{"formula": "YbNb₂O₆", "sg": "C2/m", "xc": "r²SCAN", "net magnetization [μ_B/atom]": 0.00}
{"formula": "LiTlPaS₃", "sg": "Cmcm", "xc": "r²SCAN", "net magnetization [μ_B/atom]": 0.00}
{"formula": "L10 MnIr", "xc": "r²SCAN", "net magnetization [μ_B/atom]": 0.00}
{"formula": "SrSc7As4S4", "sg": "Pmmm", "xc": "r²SCAN", "net magnetization [μ_B/atom]": 0.00}